Simulation summary

KNa(N₃)₂ in C2/m was studied in PBEsol, harmonic, where its ratio of the lowest phonon gap's upper edge to its lower (1 if there is no gap) by PBEsol equals 2.52, its zero-point energy by PBEsol equals 90.4 meV per atom and its vibrational entropy at 298 K by PBEsol equals 213.6 J/(mol K).